DFT-r2SCAN run on KBa2P5O15 in No. 7 finished: frequency ω of the strongest infrared-active mode = 889 1/cm, absolute infrared intensity of the most intense band = 1090 km/mol, total infrared absorption intensity = 14899 km/mol, highest longitudinal-optic (LO) polar mode frequency = 1309 1/cm
DFT-r2SCAN run on luzonite-type Ga3AlAs4 finished: frequency ω of the strongest infrared-active mode = 257 1/cm, absolute infrared intensity of the most intense band = 1013 km/mol, total infrared absorption intensity = 1776 km/mol, highest longitudinal-optic (LO) polar mode frequency = 370 1/cm
DFT-r2SCAN run on Sr3Y(BO3)3 in No. 148 finished: frequency ω of the strongest infrared-active mode = 1195 1/cm, absolute infrared intensity of the most intense band = 3763 km/mol, total infrared absorption intensity = 12008 km/mol, highest longitudinal-optic (LO) polar mode frequency = 1355 1/cm
DFT-r2SCAN run on Ge3As4 in No. 215 finished: frequency ω of the strongest infrared-active mode = 279 1/cm, absolute infrared intensity of the most intense band = 481 km/mol, total infrared absorption intensity = 677 km/mol, highest longitudinal-optic (LO) polar mode frequency = 285 1/cm
r2SCAN+rVV10 and r2SCAN run on vacancy-ordered double perovskite Cs2PtCl6 finished: frequency ω of the strongest infrared-active mode = 320 1/cm, absolute infrared intensity of the most intense band = 324 km/mol, total infrared absorption intensity = 452 km/mol, highest longitudinal-optic (LO) polar mode frequency = 330 1/cm
r2SCAN and PBEsol+U run on YCu7O12 in No. 204 finished: frequency ω of the strongest infrared-active mode = 559 1/cm, absolute infrared intensity of the most intense band = 10511 km/mol, total infrared absorption intensity = 13428 km/mol, highest longitudinal-optic (LO) polar mode frequency = 632 1/cm
r2SCAN+rVV10 and r2SCAN run on WMoTe3Se in No. 187 finished: frequency ω of the strongest infrared-active mode = 241 1/cm, absolute infrared intensity of the most intense band = 284 km/mol, total infrared absorption intensity = 382 km/mol, highest longitudinal-optic (LO) polar mode frequency = 296 1/cm
r2SCAN+U and HSE06 run on VB2O4 in No. 15 finished: frequency ω of the strongest infrared-active mode = 1007 1/cm, absolute infrared intensity of the most intense band = 1860 km/mol, total infrared absorption intensity = 6224 km/mol, highest longitudinal-optic (LO) polar mode frequency = 1220 1/cm
r2SCAN+rVV10 and r2SCAN run on Cu4ZrTe4 in No. 121 finished: frequency ω of the strongest infrared-active mode = 249 1/cm, absolute infrared intensity of the most intense band = 172 km/mol, total infrared absorption intensity = 329 km/mol, highest longitudinal-optic (LO) polar mode frequency = 257 1/cm
DFT-r2SCAN run on Na4OBr2 in No. 139 finished: frequency ω of the strongest infrared-active mode = 413 1/cm, absolute infrared intensity of the most intense band = 436 km/mol, total infrared absorption intensity = 1294 km/mol, highest longitudinal-optic (LO) polar mode frequency = 449 1/cm
DFT-r2SCAN run on BaSb2Xe5F22 in Fmmm finished: frequency ω of the strongest infrared-active mode = 526 1/cm, absolute infrared intensity of the most intense band = 758 km/mol, total infrared absorption intensity = 5770 km/mol, highest longitudinal-optic (LO) polar mode frequency = 674 1/cm
r2SCAN+U and HSE06 run on fresnoite-type Rb2V3O8 finished: frequency ω of the strongest infrared-active mode = 809 1/cm, absolute infrared intensity of the most intense band = 3434 km/mol, total infrared absorption intensity = 9997 km/mol, highest longitudinal-optic (LO) polar mode frequency = 1050 1/cm
DFT-r2SCAN run on SiP2O7 in No. 14 finished: frequency ω of the strongest infrared-active mode = 1128 1/cm, absolute infrared intensity of the most intense band = 1770 km/mol, total infrared absorption intensity = 10337 km/mol, highest longitudinal-optic (LO) polar mode frequency = 1309 1/cm
DFT-r2SCAN run on delta-WO3 finished: frequency ω of the strongest infrared-active mode = 614 1/cm, absolute infrared intensity of the most intense band = 1961 km/mol, total infrared absorption intensity = 9071 km/mol, highest longitudinal-optic (LO) polar mode frequency = 1047 1/cm
DFT-r2SCAN run on CaFe2O4-type MgAl2O4 finished: frequency ω of the strongest infrared-active mode = 438 1/cm, absolute infrared intensity of the most intense band = 1275 km/mol, total infrared absorption intensity = 5340 km/mol, highest longitudinal-optic (LO) polar mode frequency = 901 1/cm
DFT-r2SCAN run on Zn8TeSe7 in F-43m finished: frequency ω of the strongest infrared-active mode = 196 1/cm, absolute infrared intensity of the most intense band = 1766 km/mol, total infrared absorption intensity = 2736 km/mol, highest longitudinal-optic (LO) polar mode frequency = 242 1/cm
r2SCAN+rVV10 and r2SCAN run on UO2(O2)·4H2O in No. 15 finished: frequency ω of the strongest infrared-active mode = 3196 1/cm, absolute infrared intensity of the most intense band = 5613 km/mol, total infrared absorption intensity = 20565 km/mol, highest longitudinal-optic (LO) polar mode frequency = 3554 1/cm
DFT-r2SCAN run on Na2HPO3 in No. 14 finished: frequency ω of the strongest infrared-active mode = 1085 1/cm, absolute infrared intensity of the most intense band = 582 km/mol, total infrared absorption intensity = 2626 km/mol, highest longitudinal-optic (LO) polar mode frequency = 2428 1/cm
DFT-r2SCAN run on BiTaO4 in No. 30 finished: frequency ω of the strongest infrared-active mode = 483 1/cm, absolute infrared intensity of the most intense band = 1855 km/mol, total infrared absorption intensity = 8925 km/mol, highest longitudinal-optic (LO) polar mode frequency = 759 1/cm
r2SCAN and HSE06 run on AgS2O7 in No. 2 finished: frequency ω of the strongest infrared-active mode = 1102 1/cm, absolute infrared intensity of the most intense band = 3532 km/mol, total infrared absorption intensity = 9788 km/mol, highest longitudinal-optic (LO) polar mode frequency = 1350 1/cm
r2SCAN+rVV10 and r2SCAN run on Ag2Ga2Te3S in C2 finished: frequency ω of the strongest infrared-active mode = 321 1/cm, absolute infrared intensity of the most intense band = 542 km/mol, total infrared absorption intensity = 1531 km/mol, highest longitudinal-optic (LO) polar mode frequency = 343 1/cm
DFT-r2SCAN run on InAs3O9 in No. 9 finished: frequency ω of the strongest infrared-active mode = 855 1/cm, absolute infrared intensity of the most intense band = 1144 km/mol, total infrared absorption intensity = 7753 km/mol, highest longitudinal-optic (LO) polar mode frequency = 1008 1/cm
r2SCAN+rVV10 and r2SCAN run on Sc2Te5O13 in No. 2 finished: frequency ω of the strongest infrared-active mode = 604 1/cm, absolute infrared intensity of the most intense band = 2170 km/mol, total infrared absorption intensity = 19861 km/mol, highest longitudinal-optic (LO) polar mode frequency = 838 1/cm
r2SCAN and HSE06 run on Eu2HoTaO6 in No. 14 finished: frequency ω of the strongest infrared-active mode = 258 1/cm, absolute infrared intensity of the most intense band = 1786 km/mol, total infrared absorption intensity = 10703 km/mol, highest longitudinal-optic (LO) polar mode frequency = 676 1/cm
DFT-r2SCAN run on Li4SeO5 in C2/c finished: frequency ω of the strongest infrared-active mode = 495 1/cm, absolute infrared intensity of the most intense band = 782 km/mol, total infrared absorption intensity = 5070 km/mol, highest longitudinal-optic (LO) polar mode frequency = 830 1/cm
DFT-r2SCAN run on TiTa(PO4)3 in No. 161 finished: frequency ω of the strongest infrared-active mode = 945 1/cm, absolute infrared intensity of the most intense band = 5761 km/mol, total infrared absorption intensity = 28365 km/mol, highest longitudinal-optic (LO) polar mode frequency = 1270 1/cm
DFT-r2SCAN run on LiScSi2O6 pyroxene in No. 15 finished: frequency ω of the strongest infrared-active mode = 870 1/cm, absolute infrared intensity of the most intense band = 1476 km/mol, total infrared absorption intensity = 8648 km/mol, highest longitudinal-optic (LO) polar mode frequency = 1166 1/cm
DFT-r2SCAN run on pyrochlore Ca2Sb2O7 finished: frequency ω of the strongest infrared-active mode = 684 1/cm, absolute infrared intensity of the most intense band = 2907 km/mol, total infrared absorption intensity = 8444 km/mol, highest longitudinal-optic (LO) polar mode frequency = 780 1/cm
DFT-r2SCAN run on Ca2BN2F in Pnma finished: frequency ω of the strongest infrared-active mode = 1758 1/cm, absolute infrared intensity of the most intense band = 1364 km/mol, total infrared absorption intensity = 4222 km/mol, highest longitudinal-optic (LO) polar mode frequency = 1821 1/cm
DFT-r2SCAN run on KCd(CO3)F in No. 188 finished: frequency ω of the strongest infrared-active mode = 1441 1/cm, absolute infrared intensity of the most intense band = 2561 km/mol, total infrared absorption intensity = 3507 km/mol, highest longitudinal-optic (LO) polar mode frequency = 1526 1/cm
DFT-r2SCAN run on CsSmO2 in No. 194 finished: frequency ω of the strongest infrared-active mode = 208 1/cm, absolute infrared intensity of the most intense band = 2081 km/mol, total infrared absorption intensity = 2864 km/mol, highest longitudinal-optic (LO) polar mode frequency = 462 1/cm